DFT-HSE06 predicts that TiCo$_2$Al$_5$ (P2/m) has a θ$_D$^el of 558.6 K.

PET-OMAD-S (machine-learned potential) predicts that Hg3SSe2 (Cc) has a θ$_D$^el of 146.6 K.

MACE-MPA-0 (machine-learned potential) gives In$_5$Al$_3$P$_8$ (Cm) a θ$_D$^el of 346.9 K.

PET-MAD-S 1.6 (machine-learned potential) gives Al$_5$N$_3$PAs (Imm2) a θ$_D$^el of 611.8 K.